crystal	space group	functional	remark	result
Ti5V2N8	I4/mmm, no. 139	r2SCAN	-	total spin moment per formula unit 0.00 μB
TiCo5	Cmmm, no. 65	r2SCAN	-	total spin moment 6.90 μB/formula unit
TiAuGa2	P4/mmm	r2SCAN	-	net magnetic moment 0.00 μB per formula unit
B1 TiC	-	r2SCAN+rVV10	-	net moment 0.00 μB/formula unit
Li2CdSiS4	Pmn2_1, no. 31	r2SCAN	-	net magnetic moment 0.00 μB per formula unit
HfGe	Pnma, no. 62	r2SCAN	-	total magnetic moment per formula unit 0.00 μB
RaMn2N2	P-3m1	r2SCAN	-	net moment m per formula unit 0.00 μB
Ca4Ga2Mn2O11	P4/mmm	r2SCAN	not the ground state	total spin moment 6.01 μB per formula unit
Rb3TaO4	P2_13, no. 198	r2SCAN	-	magnetic moment 0.00 μB/formula unit
ScRhCoCd	Imm2, no. 44	optB86b-vdW	-	net magnetic moment 0.00 μB/formula unit
CeSi	Pnma	r2SCAN0	-	total magnetic moment 1.7 μB/formula unit
NiPt2	Fm-3m, no. 225	PBE	another spin order may be lower	total spin moment per formula unit 1.64 μB
Rb2MgSnTe4	I-42m, no. 121	r2SCAN	-	magnetic moment per formula unit 0.00 μB
Na2NiSiO4	Pc, no. 7	r2SCAN+U	-	net moment per formula unit 0.00 μB
BaSr5As3	P-1, no. 2	r2SCAN	the magnetic order is undecided	magnetic moment per formula unit 0.01 μB
Pd12Pt3Zn	P4/mmm, no. 123	r2SCAN	-	magnetic moment 3.96 μB per formula unit
AgPbO3	Im-3, no. 204	r2SCAN	-	net moment m per formula unit 0.00 μB
Mg3InSb3	P2/m	r2SCAN	-	net magnetic moment 0.00 μB per formula unit
ZrCoAs	F-43m	r2SCAN	-	net magnetic moment 0.00 μB per formula unit
Zr2FeNi9	P4/mmm, no. 123	HISS	another spin order may be lower	net moment 5.99 μB/formula unit
TlTh2Te6	Immm, no. 71	r2SCAN+rVV10	-	total magnetic moment per formula unit 0.00 μB
ScNpMoO6	P4_2nm, no. 102	r2SCAN+U	-	total spin moment 4.00 μB per formula unit
Ba7La	Fm-3m	r2SCAN	-	total magnetic moment 1.16 μB per formula unit
Cu6WSiSe8	F-43m, no. 216	r2SCAN	-	total spin moment 0.00 μB per formula unit
TeCl	C2/m, no. 12	r2SCAN+D4	-	total moment μ_tot 0.00 μB per formula unit
CeAu4ZnGa	P4/nmm, no. 129	PBEsol	-	magnetic moment per formula unit 0.49 μB
RbNiO2	C2/m, no. 12	r2SCAN+U	the magnetic order is undecided	total magnetic moment per formula unit 1.0 μB
HfVF6	C2/m, no. 12	r2SCAN+U	-	total magnetic moment per formula unit 0.00 μB
MnPdGe2	P2_1/m, no. 11	r2SCAN	-	total magnetic moment 3.05 μB/formula unit
Ba2Ga3Al	Cm	r2SCAN	-	total magnetic moment 0.00 μB per formula unit
MnSnF6	Fm-3m	DD-r2SCANH	not the ground state	magnetic moment per formula unit 5.00 μB
PuO2(OH)2	C2/m, no. 12	r2SCAN+rVV10	-	magnetic moment 0.00 μB/formula unit